Calculated properties

According to DFT-r2SCAN, tetragonal manganese palladium antimonide (Mn₂Pd₉Sb) in P4/mmm, No. 123 has a mean Bader basin volume (Mn) of 11.0 Å³, a mean Bader basin volume (Pd) of 16.1 Å³ and a mean Bader basin volume (Sb) of 16.7 Å³.
According to DFT-r2SCAN, CrPd6Cu3 in P21/m has a computed band gap of 0.00 eV.
At the r2SCAN+SOC level, n-type carriers in tetragonal copper(I) tetrathiophosphate in I4̄2m, No. 121 (remark: The undoped crystal's own electrons and holes change the coefficient by 10 μV/K or more up to 10¹⁸ per cm³ at 900 K, and the second set's often at heavier doping and lower temperature too. Those values hang on the gap, and on giving electrons and holes the same relaxation time. r2SCAN usually makes a gap too narrow. HSE06 gives these bands a gap of 2.11 eV) shows a highest power factor over relaxation time (300 K) of 7.3 ×10¹⁰ W/(m K² s), a highest power factor over relaxation time (600 K) of 29 ×10¹⁰ W/(m K² s) and a highest power factor over relaxation time (900 K) of 50 ×10¹⁰ W/(m K² s).
At the DFT-r2SCAN level, hexagonal intermetallic Ti₂RhPtAl₂ in P6̄m2, No. 187 shows a computed band gap with spin-orbit coupling of 0.00 eV.
According to DFT-r2SCAN, L10 PtZn has a unscreened plasma energy of free electrons of 7.61 eV, a least unscreened plasma energy over polarisations of 6.11 eV, a lowest plasmon of 19.01 eV, a plasmonic quality −ε1/ε2 at 633 nm of 0.46, a sunlight absorbed by an opaque piece of 32 % and a daylight through a 10 nm film of 33 %.
At the r2SCAN with HSE06 band edges level, the point defect C_N in orthorhombic Ge₂ON₂ in Cmc2₁, No. 36 (remark: further charges may be stable) shows a unpaired electrons (charge 0) of 1 and a unpaired electrons (charge -1) of 0.00.
At the DFT-r2SCAN level, orthorhombic strontium chromium tin arsenide (SrCrSnAs₂) in Cmcm, No. 63 shows a volume of 25.4 Å³/atom.
According to DFT-HSE06, rhombohedral GaGe₈As in R3m, No. 160 (temperature: 300) has a lattice thermal conductivity in its best direction at 300 K by the Boltzmann equation in HSE06 of 46.10 W/(m K), a mean lattice thermal conductivity with one isotope of each element at 300 K by the Boltzmann equation in HSE06 of 47.31 W/(m K), a share of the heat-carrying phonons' scattering that is by four-phonon collisions at 300 K by the Boltzmann equation in HSE06 of 8.2 %, a free path beyond which half of the heat is carried at 300 K by the Boltzmann equation in HSE06 of 239.9 nm, a lattice thermal conductivity along a at 300 K by the Boltzmann equation in HSE06 of 46.10 W/(m K) and a lattice thermal conductivity along b at 300 K by the Boltzmann equation in HSE06 of 46.10 W/(m K).